- Ba gate on a-ZrO₂: r2SCAN with HSE06 band edges (remark: a learned potential made the glass; doubtful) hole barrier 4.32 eV
- crystalline NbC on amorphous HfSiO4: r2SCAN with HSE06 band edges (remark: a learned potential made the glass; doubtful) hole barrier 4.171 eV
- Mo₃Ru gate on a-Al₂O₃: r2SCAN with HSE06 band edges (remark: a learned potential made the glass; doubtful) hole barrier 4.271 eV
- crystalline VWN₂ gate on a-HfSiO₄, with 4.5 O/nm² at the interface: r2SCAN with HSE06 band edges (remark: a learned potential made the glass; doubtful) hole barrier 3.455 eV
- largely disordered Sr₃Nb gate on a-HfO₂: r2SCAN with HSE06 band edges (remark: a learned potential made the glass; doubtful) hole barrier 4.576 eV
- GaMo gate on a-Al₂O₃: r2SCAN with HSE06 band edges (remark: a learned potential made the glass; doubtful) hole barrier 4.152 eV
- crystalline MoV gate on a-HfSiO₄, with 2 O/nm² at the interface: r2SCAN with HSE06 band edges (remark: a learned potential made the glass; doubtful) hole barrier 4.607 eV
- Co₃W gate on a-SiO₂: r2SCAN with HSE06 band edges (remark: a learned potential made the glass; doubtful) hole barrier 5.059 eV
- crystalline Ir gate on a-HfO₂, with 2 O/nm² at the interface: r2SCAN with HSE06 band edges (remark: a learned potential made the glass; doubtful) hole barrier 2.512 eV
- a-Hf₀.₆B₀.₄O₁.₈ in contact with 4H-SiC: r2SCAN with hybrid band edges (remark: a learned potential made the glass) hole barrier 2.54 eV
- W₃Mg gate on a-Al₂O₃: r2SCAN with HSE06 band edges (remark: a learned potential made the glass; doubtful) hole barrier 4.86 eV
- crystalline Hf on amorphous Al2O3 with 2 O/nm² between them: r2SCAN with HSE06 band edges (remark: a learned potential made the glass; doubtful) hole barrier 4.731 eV